Computed values

With r²SCAN+rVV10, we obtain for the 121Sb Mössbauer parameters of Sb3As (No. 166) an average isomer shift relative to InSb of -2.66 mm/s.